Within r2SCAN, a neutral Ru vacancy in NbRuRhPt [Pmmm] (32-atom cell, from the pure elements) is found to have an E_f of 1.85 eV. The V_Ir (q = 0) defect in CoIr2 [Immm] (Ir-rich) was studied in r2SCAN, where its E_f equals 1.85 eV. The V_Er (q = 0) defect in ErPd2Si [Pnma] (Er-rich) was studied in r2SCAN, where its E_f equals 3.59 eV. Within rVV10, the Hf_i (q = 0) defect in Hf4S5Te3 [Pm] (24-atom cell, from the pure elements) is found to have an E_f of -0.35 eV.